First-principles data

[r2SCAN] Nb₃MgSe₆ (P6₃22): color coordinate L* = 68, CIELAB a* = 0.00, CIE 1976 b* coordinate = -5, CIELAB chroma = 5
[r2SCAN] WNi2Rh (Pmmn): color coordinate L* = 84, CIELAB a* = 0.00, CIE 1976 b* coordinate = 0.00, CIELAB chroma = 0.00
[r2SCAN] Al₂Ti₈C₃N₃ (P3̄m1): color coordinate L* = 79, CIELAB a* = 2, CIE 1976 b* coordinate = 7, CIELAB chroma = 7
[r2SCAN] GaZn₂PdBa (P4/mmm): color coordinate L* = 80, CIELAB a* = -1, CIE 1976 b* coordinate = -2, CIELAB chroma = 2
[r2SCAN] BaAg2Sn2 (I4/mmm): color coordinate L* = 86, CIELAB a* = -3, CIE 1976 b* coordinate = 22, CIELAB chroma = 23
[r2SCAN] In₃PtMg₃Ge₂ (P6̄2m): color coordinate L* = 82, CIELAB a* = 4, CIE 1976 b* coordinate = -2, CIELAB chroma = 4
[r2SCAN] FeIr3Al4 (P4/mmm): color coordinate L* = 73, CIELAB a* = -1, CIE 1976 b* coordinate = 5, CIELAB chroma = 5
[r2SCAN] GaZn₂CuSc₄ (R3̄m): color coordinate L* = 74, CIELAB a* = 2, CIE 1976 b* coordinate = 2, CIELAB chroma = 3